With DFT-r2SCAN, we obtain for Sr2Pt5Au5 (Pmmm) an average QTAIM atomic volume of Sr of 17.8 Å^3, an average QTAIM atomic volume of Pt of 20.8 Å^3 and an average QTAIM atomic volume of Au of 19.8 Å^3.

With r²SCAN+U+rVV10, we obtain for Ag₂CuPuCl₈ (P-1) an average QTAIM atomic volume of Ag of 18.5 Å^3, an average QTAIM atomic volume of Cu of 11.1 Å^3, an average QTAIM atomic volume of Pu of 18.3 Å^3 and an average QTAIM atomic volume of Cl of 27.6 Å^3.

Calculations on Cr₃SBr₄Cl₃ (P3m1) with r²SCAN+U+rVV10 yield an average QTAIM atomic volume of Cr of 9.8 Å^3, an average QTAIM atomic volume of S of 26.5 Å^3, an average QTAIM atomic volume of Br of 29.9 Å^3 and an average QTAIM atomic volume of Cl of 27.3 Å^3.

Calculations on Y₂ScNiCu₂Al₃ (Amm2) with DFT-r2SCAN yield a V_zz at the Ni nucleus of 1.38 ×10²¹ V/m², a η_Q(Ni) of 0.18, a magnitude of e²qQ/h at the Ni site of 5.40 MHz, a highest ν_NQR(Ni) of 2.72 MHz, a V_zz at the Cu nucleus of 4.46 ×10²¹ V/m² and a η_Q(Cu) of 0.27.

With DFT-r2SCAN, we obtain for La₃Zn₃Si₂ (Cmcm) a bare conduction-electron plasma energy E_p of 2.02 eV, a lowest of the three principal unscreened plasma energies of 1.62 eV, an energy of the lowest-lying plasmon of 12.91 eV, a fraction of incident sunlight absorbed by an opaque specimen of 49 %, a luminous transmittance of a 10 nm thick film of 28 % and a hyperbolic bandwidth of 0.00 eV.

Calculations on Y₂Ir₂Al (Immm) with DFT-r2SCAN yield a CIE 1976 lightness of 72, an a* of 6, a b* coordinate in CIELAB colour space of 3 and a metric chroma C*_ab of 6.

With DFT-r2SCAN, we obtain for LaGaOS₂ (Pca2₁) a largest longitudinal piezoelectric stress constant of 0.12 C m⁻², a maximum longitudinal piezoelectric coefficient d_33* of 1.6 pC/N, a maximum shear piezoelectric charge constant of 3.4 pC/N, an unsigned hydrostatic piezo coefficient d_h of 1.0 pC/N, a maximum g_33 over all directions of 13.4 mV m/N and a maximum thickness-mode electromechanical coupling coefficient k_t² of 0.1 %.

Calculations on a neutral Sb-on-P antisite in Al5PSb4 (Imm2) (70-atom cell, from the pure elements) with DFT-r2SCAN yield an energy of formation of 0.69 eV.

With DFT-PBEsol, we obtain for Mn2Fe3 (Fmmm) (at 6 GPa) (remark: without LO-TO splitting) a maximum zone-center phonon frequency (no LO-TO splitting) of 333 cm-1.

With DFT-r2SCAN, we obtain for Ti₄GeN₂ (Cmcm) an average net Bader charge per Ti atom of 1.38 e, an average net Bader charge per Ge atom of -1.71 e and an average net Bader charge per N atom of -1.90 e.

With DFT-r2SCAN, we obtain for Bi₂PdO₄ (P4/ncc) (600 K) a lattice thermal conductivity of 2.6 W m-1 K-1, an isotope-pure lattice thermal conductivity (LTC) of 2.6 W m-1 K-1, a κ_ph with boundary scattering for 100 nm grains of 2.0 W m-1 K-1, a lattice contribution to the thermal diffusivity of 1.0 mm²/s, a volumetric specific heat at constant volume of 2.47 MJ/(m³ K) and an anharmonic linewidth/frequency (heat-capacity-weighted, %) of 4.8.

With HSE06 with spin–orbit coupling, we obtain for electrons in the conduction band of perovskite LiNiH₃ a largest ratio of power factor to scattering time at 300 K of 1.3 ×10¹⁰ W/(m K² s), a largest ratio of power factor to scattering time at 600 K of 0.62 ×10¹⁰ W/(m K² s) and a largest ratio of power factor to scattering time at 900 K of 1.4 ×10¹⁰ W/(m K² s).